Formula & Space group & Functional & Direction-averaged CLTE at 300 K [10⁻⁶/K] & Gruneisen gamma at 300 K & Isobaric heat capacity at 300 K [J/(mol K)] & Entropy (298.15 K) [J/(mol K)] & observed \\
\hline
rock-salt NaBr & #225 & DFT-PBE & 44.41 & 1.761 & 52.18 & 89.22 & linear thermal expansion coefficient = 41.8 10⁻⁶/K (300 K), Grüneisen parameter = 1.56, heat capacity = 51.4 J/(mol K) (298 K), standard entropy = 20.1 cal/(mol K) (298 K, heat capacity integration) \\
LaSnPb2 & P4/mmm & PET-OMAD-S (machine-learned potential) & 22.84 & 2.296 & 103.44 & 217.00 & - \\